PBEsol run on Ni4Fe8Ce in I4/mmm, No. 139 finished: log10 of the Kondo temperature TK in K = 3.9, Ce 4f⁰ weight in the Kondo model = 45 %, 4f hybridization strength averaged over the 3 eV below the Fermi level = 206 meV